When ordered W0.5Mo0.5Te2 (P-6m2) is calculated with r²SCAN + SOC, the SOC-induced conduction-band spin splitting is 69 meV.